Q: What does DFT-r2SCAN give for Ti4 V9 (R-3m)?
A: The mean Bader basin volume (Ti) is 12.3 Å³ and the mean Bader basin volume (V) is 16.0 Å³.

Task: estimate the r2SCAN with HSE06 band edges result for Cu on Ca's site in CaCuP (P63/mmc).
Answer: transition level above valence band (0/-1) 0.01 eV and transition level below conduction band (0/-1) 0.40 eV

Q: What does DFT-r2SCAN give for wadsleyite (dimagnesium silicate) (Imma)?
A: The field gradient Vzz (Si) is 3.10 ×10²¹ V/m² and the field gradient's asymmetry (Si) is 0.21.

Task: estimate the DFT-r2SCAN result for Mg5TiPd6 (Cmmm).
Answer: elastic constant (C11) 186 GPa, elastic constant (C12) 46.6 GPa, elastic constant (C13) 104 GPa, elastic constant (C22) 176 GPa, elastic constant (C23) 105 GPa and elastic constant (C33) 121 GPa